DFT results

* LaY4Co2 (C2/c): DFT-PBE cell volume (28 atoms) 717.1 Å³
* AgSnGaF6 (#143): rev-vdW-DF2 volume of the unit cell (9 atoms) 123.0 Å³
* Ga2S3 (#70): DFT-r2SCAN cell volume V 1531 Å³, number of formula units Z 16
* Cu3Sn2Si3P6 (#217): DFT-PBEsol unit cell volume (56 atoms) 977.2 Å³
* RbIBr2 (#166): r2SCAN+D3(BJ)-ATM volume of the conventional unit cell (hexagonal axes) 444.1 Å³, number of formula units Z 3
* BPH2F6 (#1): r2SCAN+D4 unit-cell volume 115.4 Å³, number of formula units Z 1, volume per atom 11.54 Å³
* Ag2CdSiSeTe3 (#8): PBEsol+D3 conventional cell volume (16 atoms) 444.9 Å³
* β-tin Ge (I41/amd): DFT-r2SCAN unit cell volume 74.32 Å³, number of atoms in the cell 4
* RbPF6 (Cmc21): DFT-r2SCAN unit cell volume (Z = 4) 520.3 Å³
* LiNi4In (#216): DFT-PBEsol conventional cell volume 299.8 Å³, number of atoms in the cell 24, volume per atom 12.49 Å³
* Na6OTe2 (#164): SevenNet-l3i5+D3(BJ) (machine-learned potential) unit cell volume 200.5 Å³, number of atoms in the cell 9
* BAl2P2As (#156): DFT-r2SCAN volume of the unit cell 219.6 Å³, number of formula units Z 2, volume per atom 18.30 Å³
* BaSnBi (Immm): r2SCAN+rVV10 unit cell volume (Z = 4) 452.8 Å³
* ZnCd2C3N6 (#12): DFT-r2SCAN volume of the conventional unit cell (24 atoms) 294.8 Å³
* Co4HfZrSi4 (#65): DFT (LDA) unit-cell volume 254.7 Å³, number of formula units Z 2, volume per atom 12.73 Å³
* Rh2Ge (#62): DFT-r2SCAN unit cell volume 166.9 Å³, number of formula units Z 4, volume per atom 13.91 Å³